First-principles data

hexagonal LaAg3(CN)6·3H2O (space group P63/mcm) by r2SCAN+rVV10 → electrons per atom (filled shells, H 1s) 0.4, band centre from the valence band top (filled shells, H 1s) -8.03 eV
hexagonal Ti2MoFe6 (space group P-62m) by PBEsol+DMFT at 600 K with a fixed double counting → magnetic ions' share of the states at the poorer edge of the gap by DMFT, taken as 0 if there is no gap or a wide band sets it 0.00 %
hexagonal PuRu3B2(11-20) (space group P6/mmm), PuRuB2-terminated, with 2 Ru beneath and, on the other side, terminated by 2 Ru, with PuRuB2 beneath by DFT (r2SCAN) → mean surface energy 2.38 J/m², mean tensile surface stress averaged over directions 0.8 N/m
D019 Ni3In by DFT (r2SCAN) → mean on site force constant (Ni) 124 N/m, mean on site force constant (In) 169 N/m
PbCrO(BO3) (space group Pnma), at 300 K by r2SCAN+U → lattice thermal conductivity within one 100 nm grain (a) 2.6 W/(m K), lattice thermal conductivity within one 100 nm grain (b) 5.4 W/(m K), lattice thermal conductivity within one 100 nm grain (c) 3.6 W/(m K)
tetragonal Lu5Sn3O (space group I4/mcm) by DFT (r2SCAN) → states at the Fermi level per eV per atom of its element (Lu 5d) 0.58, states at the Fermi level per eV per atom of its element (Lu 4f) 0.001, states at the Fermi level per eV per atom of its element (Sn 5s) 0.008, states at the Fermi level per eV per atom of its element (Sn 5p) 0.089, states at the Fermi level per eV per atom of its element (O 2p) 0.031
Y2MnO4(AsO4) (space group I-4m2) by r2SCAN+U and HSE06 → electronic permittivity 3.64, ionic permittivity 7.19, refractive index 1.91, birefringence 0.183, reflectance below the gap 0.097, electronic polarisability 17.5 Å³ per formula unit
orthorhombic PtAl3 (space group Cmcm) by DFT (r2SCAN) → density 7.687 g/cm³, mean distance to the nearest neighbour 2.661 Å, lattice constant a 7.661 Å, lattice constant b 8.046 Å, lattice constant c 3.869 Å, mean distance from the Pt site to its 12 nearest neighbours 2.787 Å
monoclinic Sr2As2O2S3 (space group C2/m) by MACE-MPA-0+D3(BJ) (machine-learned potential) → lowest optical phonon at the zone centre (negative if imaginary) -126.0 cm⁻¹
SrTiO3 (space group I4/mcm), N migration by the interstitial mechanism, tetragonal, charge +3 by hybrid DFT (HSE06) → migration barrier (within the (0 0 1) plane) 0.56 eV
triclinic C21H18O7 (space group P1) by r2SCAN+rVV10 → nearest neighbours (H–O) 1.07 Å, nearest neighbours (C–H) 1.08 Å, nearest neighbours (C–O) 1.21 Å, nearest neighbours (C–C) 1.36 Å
La8P3Te4Se (space group R-3m) by r2SCAN+rVV10 → colour CIELAB (L*) 53, colour CIELAB (a*) -8, colour CIELAB (b*) -7, colour CIELAB (C*) 11
Hf3Pd2Zn4 (space group C2/m) by DFT (r2SCAN) → field gradient Vzz (Pd) 11.5 ×10²¹ V/m², field gradient's asymmetry (Pd) 0.02, quadrupole coupling size (Pd) 183 MHz, highest NQR line (Pd) 54.9 MHz
rhombohedral InAl3P2As2 (space group R3m), at 6 GPa by GFN1-xTB (tight binding) → volume 21.0 Å³ per atom
cubic LiRuIn2(331) (space group Fm-3m) by r2SCAN+rVV10 → work function 4.07 eV
Y4Sb2AsS (space group P2/m) by r2SCAN+rVV10 → states at the Fermi level per eV per atom of its element (Y 4d) 0.37, states at the Fermi level per eV per atom of its element (Sb 5s) 0.002, states at the Fermi level per eV per atom of its element (Sb 5p) 0.089, states at the Fermi level per eV per atom of its element (As 4s) 0.003, states at the Fermi level per eV per atom of its element (As 4p) 0.062, states at the Fermi level per eV per atom of its element (S 3p) 0.043
hexagonal YRu3Si2 (space group P6/mmm) by DFT (r2SCAN) → field gradient Vzz (Si) -3.70 ×10²¹ V/m², field gradient's asymmetry (Si) 0.00
cubic CrAs2 (space group Pa-3) by rSCAN (remark: doubtful: it includes the strain energy of another functional's geometry) → energy relative to the C2/m structure -28.76 meV/atom
chalcopyrite AgGaTe2, +3% biaxial strain in the (110) plane, other dimensions held by PET-OMat-S (machine-learned potential) → lowest optical phonon at the zone centre (negative if imaginary) 32.62 cm⁻¹
tetragonal Nb2MoRh (space group P4/mmm) by DFT (r2SCAN) → interband ε2 (0.5 eV) 63, interband ε2 (0.75 eV) 52, interband ε2 (1 eV) 45, interband ε2 (1.25 eV) 44, interband ε2 (1.5 eV) 43, interband ε2 (2 eV) 46
hafnon (HfSiO4), Zn_i defect by r2SCAN with HSE06 band edges (remark: further charges may be stable) → zero phonon line (hole capture at charge 0) 5.13 eV
Immm RbO(001) deposited on Fm-3m GeTe(110) by r2SCAN+rVV10 → work of separation 0.436 J/m², shortest distance across 3.79 Å, interface dipole -2.85 eV
triclinic C27H29NO6S (space group P1) by r2SCAN+rVV10 → elastic constant (C11) 21.5 GPa, elastic constant (C12) 10.4 GPa, elastic constant (C13) 9.8 GPa, elastic constant (C22) 17.0 GPa, elastic constant (C23) 8.5 GPa, elastic constant (C33) 22.4 GPa
rhombohedral TlSrSBr (space group R3m) by r2SCAN + SOC → valence spin splitting 0.00 meV, valence spin splitting coefficient α 0.07 eV Å, conduction spin splitting 250 meV, conduction spin splitting coefficient α 0.69 eV Å
TiPdPtAu (space group I-4m2) by PBEsol + SOC → superconducting temperature at other mu star (0.10) 0.00 K, superconducting temperature at other mu star (0.16) 0.00 K
rhombohedral SrZr4(AsO4)6 (space group R-3), p-type conduction by HSE06 + SOC (remark: The holes are so heavy that they may hop rather than move in bands, which the calculation assumes) → Seebeck coefficient at 900 K (doping 1e+18 per cm³) 857 μV/K, Seebeck coefficient at 900 K (doping 1e+19 per cm³) 659 μV/K, Seebeck coefficient at 900 K (doping 1e+20 per cm³) 460 μV/K, Seebeck coefficient at 900 K (doping 1e+21 per cm³) 263 μV/K
Hg2CdZnS4 (space group I-42m) by DFT (r2SCAN) (remark: signs depend on the cell's orientation) → ions' part of the Pockels coefficient (r41) 6.83 pm/V, ions' part of the Pockels coefficient (r63) 2.70 pm/V
BiMoO4 (space group Pnc2) by r2SCAN+U → field gradient Vzz (Bi) 4.12 ×10²¹ V/m², field gradient's asymmetry (Bi) 0.58, quadrupole coupling size (Bi) 42.0 MHz, highest NQR line (Bi) 6.81 MHz, field gradient Vzz (Mo) -4.35 ×10²¹ V/m², field gradient's asymmetry (Mo) 0.82
monoclinic Ag2Ga2Se3Po (space group C2) by DFT (r2SCAN) → lattice constant a 12.79 Å, lattice constant b 6.053 Å, lattice constant c 6.273 Å
cubic La3Co4Sn4 (space group I-43m) by DFT (r2SCAN) → quadrupole coupling size (Co) 24.6 MHz, highest NQR line (Co) 4.75 MHz, field gradient Vzz (Sn) -11.3 ×10²¹ V/m², field gradient's asymmetry (Sn) 0.06
tetragonal RbPu2Br5 (space group I4/mcm) by r2SCAN+U → energy of formation -1.96 eV per atom
trigonal Rb3ScNb2O8 (space group P-3m1) by DFT (r2SCAN) → electron mass (in the ab plane) 0.93 m_e, electron mass (along c) 3.2 m_e